Calculated properties

Calculations on Mo2PtRh (Cmmm) with PBEsol yield a unit cell volume of 116.6 Å³, a number of formula units Z of 2 and a volume per atom of 14.57 Å³.

With PBE, we obtain for Er1 Fe2 Ge4 Pr1 (#71) a volume of the unit cell of 585.9 Å³ and a number of formula units Z of 4.